Simulation summary

CsRbPdH4 (P-4n2, No. 118) | r²SCAN | unit cell volume 321.0 Å³ | number of atoms in the cell 14